DFT results

r2SCAN+U gives tetragonal Mg$_{30}$CoCrO$_{32}$ (#123) a modulus of the chromium nuclear quadrupole coupling e²Qq/h of 16.6 MHz and a max. NQR freq. (Cr) of 8.31 MHz.
r2SCAN+rVV10 predicts that monoclinic C$_{10}$H$_{16}$Cl$_{4}$CoN$_{6}$O$_{2}$ (#15) has a modulus of the oxygen nuclear quadrupole coupling e²Qq/h of 8.47 MHz and a max. NQR freq. (O) of 2.43 MHz.
DFT-r2SCAN predicts that orthorhombic SrCrN$_{3}$ (#63) has a modulus of the chromium nuclear quadrupole coupling e²Qq/h of 8.46 MHz and a max. NQR freq. (Cr) of 4.25 MHz.
DFT-r2SCAN gives monoclinic NaVMoO$_{6}$ (#8) a modulus of the vanadium nuclear quadrupole coupling e²Qq/h of 4.99 MHz, a max. NQR freq. (V) of 1.02 MHz, a principal component of the electric field gradient at the molybdenum site of -7.36 ×10²¹ V/m², a η$_{Q}$(Mo) of 0.81, a modulus of the molybdenum nuclear quadrupole coupling e²Qq/h of 3.92 MHz and a max. NQR freq. (Mo) of 1.07 MHz.
DFT-r2SCAN gives Sc12Ni6Pd (Im-3) a modulus of the nickel nuclear quadrupole coupling e²Qq/h of 26.9 MHz, a max. NQR freq. (Ni) of 15.1 MHz and a principal component of the electric field gradient at the palladium site of 0.00 ×10²¹ V/m².
DFT-r2SCAN predicts that tetragonal ScVSn (#129) has a modulus of the vanadium nuclear quadrupole coupling e²Qq/h of 1.29 MHz, a max. NQR freq. (V) of 0.277 MHz and a principal component of the electric field gradient at the tin site of 0.02 ×10²¹ V/m².
DFT-r2SCAN predicts that monoclinic MnPd$_{3}$In (#15) has a modulus of the indium nuclear quadrupole coupling e²Qq/h of 67.9 MHz and a max. NQR freq. (In) of 11.3 MHz.
r2SCAN+rVV10 predicts that tetragonal ordered AlSb$_{0.5}$As$_{0.5}$ (#122) has a modulus of the antimony nuclear quadrupole coupling e²Qq/h of 15.3 MHz, a max. NQR freq. (Sb) of 4.59 MHz, a principal component of the electric field gradient at the arsenic site of 1.06 ×10²¹ V/m², a η$_{Q}$(As) of 0.00, a modulus of the arsenic nuclear quadrupole coupling e²Qq/h of 7.94 MHz and a max. NQR freq. (As) of 3.97 MHz.
r2SCAN+U predicts that monoclinic Li$_{2}$CuCdF$_{6}$ (#15) has a modulus of the copper nuclear quadrupole coupling e²Qq/h of 141 MHz, a max. NQR freq. (Cu) of 71.6 MHz, a principal component of the electric field gradient at the cadmium site of 7.71 ×10²¹ V/m² and a η$_{Q}$(Cd) of 0.01.
r2SCAN+U gives orthorhombic SrCaFe$_{2}$O$_{5}$ (#33) a modulus of the calcium nuclear quadrupole coupling e²Qq/h of 2.55 MHz and a max. NQR freq. (Ca) of 0.544 MHz.
DFT-r2SCAN predicts that orthorhombic LiAc$_{2}$BiS$_{5}$ (#36) has a modulus of the bismuth nuclear quadrupole coupling e²Qq/h of 166 MHz and a max. NQR freq. (Bi) of 27.5 MHz.
DFT-r2SCAN predicts that orthorhombic ErCoGe (#62) has a modulus of the germanium nuclear quadrupole coupling e²Qq/h of 19.2 MHz and a max. NQR freq. (Ge) of 3.10 MHz.
r2SCAN+U+rVV10 predicts that monoclinic MnInIBr$_{2}$ (#11) has a modulus of the indium nuclear quadrupole coupling e²Qq/h of 51.9 MHz, a max. NQR freq. (In) of 8.24 MHz, a principal component of the electric field gradient at the iodine site of 17.2 ×10²¹ V/m², a η$_{Q}$(I) of 0.24, a modulus of the iodine nuclear quadrupole coupling e²Qq/h of 287 MHz and a max. NQR freq. (I) of 85.0 MHz.
r2SCAN+U+rVV10 predicts that monoclinic Na$_{2}$Mn$_{2}$(C$_{2}$O$_{4}$)$_{3}$·2H$_{2}$O (#14) has a modulus of the manganese nuclear quadrupole coupling e²Qq/h of 25.9 MHz and a max. NQR freq. (Mn) of 7.54 MHz.
r2SCAN+U predicts that tetragonal Mn$_{2}$ZrF$_{8}$ (#82) has a modulus of the zirconium nuclear quadrupole coupling e²Qq/h of 31.0 MHz and a max. NQR freq. (Zr) of 9.30 MHz.
DFT-r2SCAN predicts that CaRh2GaGe (I4mm) has a modulus of the germanium nuclear quadrupole coupling e²Qq/h of 17.3 MHz and a max. NQR freq. (Ge) of 2.89 MHz.
DFT-r2SCAN gives monoclinic LiSrBiS$_{3}$ (#11) a modulus of the strontium nuclear quadrupole coupling e²Qq/h of 19.4 MHz, a max. NQR freq. (Sr) of 3.16 MHz, a principal component of the electric field gradient at the bismuth site of -11.7 ×10²¹ V/m², a η$_{Q}$(Bi) of 0.43, a modulus of the bismuth nuclear quadrupole coupling e²Qq/h of 119 MHz and a max. NQR freq. (Bi) of 19.5 MHz.
DFT-r2SCAN gives trigonal Ba$_{2}$SrGa$_{2}$ (#164) a modulus of the strontium nuclear quadrupole coupling e²Qq/h of 54.6 MHz and a max. NQR freq. (Sr) of 9.10 MHz.
DFT-r2SCAN gives orthorhombic TiAuGa$_{2}$ (#63) a modulus of the gallium nuclear quadrupole coupling e²Qq/h of 19.9 MHz and a max. NQR freq. (Ga) of 10.4 MHz.
DFT-r2SCAN predicts that hexagonal KSrBe$_{2}$(BO$_{3}$)$_{2}$F (#176) has a modulus of the oxygen nuclear quadrupole coupling e²Qq/h of 4.03 MHz, a max. NQR freq. (O) of 1.07 MHz, a principal component of the electric field gradient at the fluorine site of 9.40 ×10²¹ V/m² and a η$_{Q}$(F) of 0.00.
DFT-r2SCAN predicts that tetragonal NbNiIrGa (#119) has a modulus of the nickel nuclear quadrupole coupling e²Qq/h of 19.4 MHz, a max. NQR freq. (Ni) of 9.69 MHz, a principal component of the electric field gradient at the gallium site of 4.87 ×10²¹ V/m², a η$_{Q}$(Ga) of 0.00, a modulus of the gallium nuclear quadrupole coupling e²Qq/h of 20.2 MHz and a max. NQR freq. (Ga) of 10.1 MHz.
DFT-r2SCAN predicts that orthorhombic LaZn$_{3}$Al (#67) has a modulus of the aluminum nuclear quadrupole coupling e²Qq/h of 6.89 MHz and a max. NQR freq. (Al) of 2.07 MHz.
DFT-r2SCAN predicts that orthorhombic LaCu$_{2}$In$_{5}$ (#71) has a modulus of the copper nuclear quadrupole coupling e²Qq/h of 4.49 MHz and a max. NQR freq. (Cu) of 2.33 MHz.
r2SCAN+rVV10 gives monoclinic SrGa$_{2}$Bi (#11) a modulus of the bismuth nuclear quadrupole coupling e²Qq/h of 789 MHz and a max. NQR freq. (Bi) of 126 MHz.
DFT-r2SCAN predicts that orthorhombic TiNb$_{2}$Ge$_{6}$ (#21) has a modulus of the niobium nuclear quadrupole coupling e²Qq/h of 12.3 MHz and a max. NQR freq. (Nb) of 1.89 MHz.
DFT-r2SCAN predicts that orthorhombic HfTaCo (#69) has a modulus of the tantalum nuclear quadrupole coupling e²Qq/h of 621 MHz, a max. NQR freq. (Ta) of 132 MHz, a principal component of the electric field gradient at the cobalt site of 0.93 ×10²¹ V/m², a η$_{Q}$(Co) of 0.44, a modulus of the cobalt nuclear quadrupole coupling e²Qq/h of 9.48 MHz and a max. NQR freq. (Co) of 1.99 MHz.
DFT-r2SCAN predicts that hexagonal Mo$_{2}$Mn$_{3}$Si (#194) has a modulus of the manganese nuclear quadrupole coupling e²Qq/h of 19.4 MHz, a max. NQR freq. (Mn) of 5.57 MHz, a principal component of the electric field gradient at the silicon site of -3.50 ×10²¹ V/m² and a η$_{Q}$(Si) of 0.07.
DFT-r2SCAN gives tetragonal TiNbSn$_{2}$Sb$_{2}$ (#99) a modulus of the niobium nuclear quadrupole coupling e²Qq/h of 60.3 MHz, a max. NQR freq. (Nb) of 10.1 MHz, a principal component of the electric field gradient at the tin site of -15.6 ×10²¹ V/m² and a η$_{Q}$(Sn) of 0.00.
DFT-r2SCAN gives tetragonal Sc$_{5}$CoPt$_{2}$In$_{2}$ (#127) a modulus of the indium nuclear quadrupole coupling e²Qq/h of 86.1 MHz and a max. NQR freq. (In) of 14.1 MHz.
DFT-r2SCAN gives tetragonal Sr$_{2}$Pd$_{3}$CuGa$_{4}$ (#115) a modulus of the copper nuclear quadrupole coupling e²Qq/h of 18.5 MHz and a max. NQR freq. (Cu) of 9.23 MHz.
DFT-r2SCAN gives tetragonal Hf$_{2}$ZrIn (#139) a modulus of the zirconium nuclear quadrupole coupling e²Qq/h of 46.1 MHz, a max. NQR freq. (Zr) of 13.8 MHz, a principal component of the electric field gradient at the indium site of 3.70 ×10²¹ V/m², a η$_{Q}$(In) of 0.00, a modulus of the indium nuclear quadrupole coupling e²Qq/h of 69.1 MHz and a max. NQR freq. (In) of 11.5 MHz.
DFT-r2SCAN predicts that orthorhombic HfMnB$_{4}$ (#55) has a modulus of the manganese nuclear quadrupole coupling e²Qq/h of 24.8 MHz and a max. NQR freq. (Mn) of 7.26 MHz.